DFT results

Within optPBE-vdW, ScCo2Ga4 (space group R-3m) is found to have a ΔE$_f$ of -0.36 eV/atom. Within r2SCAN+rVV10, magnesium nitrate (space group P$\bar{3}$m1) is found to have a ΔE$_f$ of -0.92 eV/atom. Experimentally, Mg(NO3)2 (Pa-3) has a formation enthalpy of -188.77 kcal/mol (298 K). Within r2SCAN+rVV10, a random alloy of Ca4Bi0.467P1.533O (space group I4/mmm) is found to have a ΔE$_f$ of -1.87 eV/atom. L21 InZrPd$_2$ was studied in LAK, where its ΔE$_f$ equals -0.65 eV/atom. Within r²SCAN, Sr5Au6 (space group Cmmm) is found to have a ΔE$_f$ of -0.81 eV/atom. BeHg3Te4 (space group I-42m) was studied in LAK (remark: doubtful: it includes the strain energy of another functional's geometry), where its ΔE$_f$ equals -0.08 eV/atom. Al$_5$N$_3$PAs (space group R3m) was studied in HSE06 (remark: doubtful: it includes the strain energy of another functional's geometry), where its ΔE$_f$ equals -0.79 eV/atom. SnLu$_2$N (space group R$\bar{3}$m) was studied in SevenNet-l3i5 (machine-learned potential), where its ΔE$_f$ equals -1.30 eV/atom. Within r²SCAN, Zn$_3$Cu$_2$Hf (space group P6$_3$/mmc) is found to have a ΔE$_f$ of -0.16 eV/atom. Within LDA, Y3Co2 (space group P-3m1) (remark: doubtful: it includes the strain energy of another functional's geometry) is found to have a ΔE$_f$ of -0.13 eV/atom. Rh$_3$Pt$_5$ (space group R$\bar{3}$m) was studied in MACE-MPA-0 (machine-learned potential), where its ΔE$_f$ equals 0.00 eV/atom. Within rev-vdW-DF2, Pt$_3$SSe$_2$Te$_3$ (space group P3m1) is found to have a ΔE$_f$ of -0.35 eV/atom. Within MS-PBEl, GaCu$_6$La$_2$ (space group P$\bar{3}$m1) (remark: doubtful: it includes the strain energy of another functional's geometry) is found to have a ΔE$_f$ of -0.19 eV/atom. Ca$_3$AsClBr$_2$ (space group P4/mmm) was studied in PBEsol, where its ΔE$_f$ equals -1.95 eV/atom. Within PET-MAD-S 1.6+D3(BJ) (machine-learned potential), C$_2$N$_2$Te$_4$ (space group P2$_1$/c) is found to have a ΔE$_f$ of 0.44 eV/atom. TiFeNiAl (space group F-43m) was studied in PBEsol, where its ΔE$_f$ equals -0.55 eV/atom. InCuSn$_2$ (space group P4/mmm) was studied in BLYP, where its ΔE$_f$ equals 0.36 eV/atom. Within r2SCAN+rVV10, Sn$_2$Ir$_2$Sr$_3$ (space group Pbcm) is found to have a ΔE$_f$ of -0.60 eV/atom. Within r2SCAN+rVV10, Bi$_3$La (space group Cmcm) is found to have a ΔE$_f$ of -0.59 eV/atom. Within HSE06, NaBiZr2O6 (space group C2/m) is found to have a ΔE$_f$ of -2.54 eV/atom. Al$_4$RhIr$_3$ (space group I4/mmm) was studied in HSE06 (remark: doubtful: it includes the strain energy of another functional's geometry), where its ΔE$_f$ equals -1.21 eV/atom. Within PBEsol, ZnAuAl$_2$Ba (space group I4mm) is found to have a ΔE$_f$ of -0.44 eV/atom. Zn$_3$Ni$_3$Ge (space group R$\bar{3}$m) was studied in vdW-DF-C09, where its ΔE$_f$ equals -0.22 eV/atom. Ag$_3$Te$_2$ (space group P$\bar{4}$2$_1$m) was studied in r²SCAN, where its ΔE$_f$ equals -0.07 eV/atom.